Simulation summary

r2SCAN meta-GGA predicts that cubic Co2BeGe (Fm-3m) has a N_3d(E_F) of Co in states/(eV·Co atom) of 0.44, a N_4s(E_F) of Ge in states/(eV·Ge atom) of 0.008 and a N_4p(E_F) of Ge in states/(eV·Ge atom) of 0.11. r2SCAN+rVV10 gives tetragonal La8SiAs5 (I-4) (remark: metallic, and in good metals electrons carry most of the heat) a Pugh's ratio B/G of 2.01, a longitudinal elastic wave velocity (v_l) of 4.12 km s⁻¹, a shear sound velocity of 2.25 km s⁻¹, an average sound velocity of 2.51 km s⁻¹, a Debye characteristic temperature of 247 K and an amorphous limit of the lattice thermal conductivity of 0.52 W/m·K. PET-OMat-S (machine-learned potential) predicts that orthorhombic Fe5Pt6Mn (Cmmm) has a volume of 14.1 Å³/atom. r2SCAN shifted to the HSE06 gap gives trigonal LiBiMgF6 (P-31c) a refractive index n (λ → ∞) of 1.59, a clamped-ion dielectric permittivity ε(∞) of 2.52, a RI at 589 nm of 1.61, a long-wavelength refractive-index anisotropy of 0.008, a double refraction for 589 nm light of 0.008 and a ν_d of 47.